Computed values

Cl9 Mg2 Rb3 Sn1 (P-3m1) was studied in r²SCAN+rVV10, where its CBM effective mass equals 0.47 m₀.
P4 Si1 Sn1 Zn2 (I-4) was studied in DFT-r2SCAN, where its CBM effective mass equals 0.40 m₀.
AuC6F5 (Cmcm) was studied in rev-vdW-DF2, where its CBM effective mass equals 0.94 m₀.
Within DFT-r2SCAN, NiAl2S4 (P4122) is found to have a CBM effective mass of 5.00 m₀.
C6 N6 Na2 Ru1 Zn1 (Fm-3m) was studied in DFT-PBEsol, where its CBM effective mass equals 0.76 m₀.
Br2 I2 Li2 Zn1 (P1) (+2% uniaxial deformation along [010]) was studied in DFT-r2SCAN, where its CBM effective mass equals 0.42 m₀.
Within r²SCAN, without spin-orbit coupling, over all directions, C1 Ga1 Hf2 N5 (P-6m2) is found to have a CBM effective mass of 0.64 m₀.
As1 Au1 Ba2 (R3m) was studied in DFT-HSE06, where its CBM effective mass equals 0.40 m₀.
H2 Si1 (P2_1/m) was studied in r²SCAN+rVV10, where its CBM effective mass equals 1.30 m₀.
Ra4SO3 (C2/m) was studied in DFT-r2SCAN, where its CBM effective mass equals 0.31 m₀.
Within r²SCAN+D3(BJ), C28H12F4N4O2S2 (P-1) (remark: doubtful: two programs disagree under rVV10) is found to have a CBM effective mass of 1.85 m₀.
C5H6N6S4 (P-1) was studied in r²SCAN+rVV10, where its CBM effective mass equals 4.80 m₀.